Simulation summary

With r2SCAN + SOC, we obtain for BS2F3 in C2/c a valence-band spin splitting Δv of 0.00 meV, a spin-splitting parameter α of the valence band of 0.00 eV Å, a conduction-band spin splitting Δc of 0.00 meV and a spin-splitting parameter α of the conduction band of 0.00 eV Å.
Calculations on La on Sr's site in Sr2YAg5S6 in C2/m with DFT-HSE06 (remark: further charges may be stable) yield a (+1/0) CTL above the VBM of 2.26 eV and a (+1/0) CTL below the CBM of 0.03 eV.